Calculated properties

Within r²SCAN, Ag3 Co4 O12 Sr1 (Im-3) is found to have a Curie transition temperature of 419 K, a TMF of 539 K, a Weiss temperature of 539 K and a bandwidth of spin-wave excitations of 306 meV.